First-principles data

[r²SCAN+rVV10] monoclinic Co3Sn3As4 [No. 7]: magnetic moment per formula unit = 0.00 μB
[r²SCAN+U] rhombohedral Sr3ScCrO6 [No. 167]: magnetic moment per formula unit = 0.00 μB
[HISS] HfFe2 [Fd-3m]: magnetic moment per formula unit = 3.96 μB
[r²SCAN+U] rhombohedral Sr2La3Co4FeO15 [No. 160]: magnetic moment per formula unit = 11.0 μB
[r²SCAN+rVV10] hexagonal Ta3Te4 [No. 176]: magnetic moment per formula unit = 0.00 μB
[DFT (r2SCAN)] AgV3F10 [Fdd2] (remark: another spin order may be lower): magnetic moment per formula unit = 6.01 μB
[DFT (r2SCAN)] orthorhombic CsKCoO3 [No. 40]: magnetic moment per formula unit = 0.00 μB
[rMS-RPBEl] MnO [P42/mmc] (remark: another spin order may be lower): magnetic moment per formula unit = 3.63 μB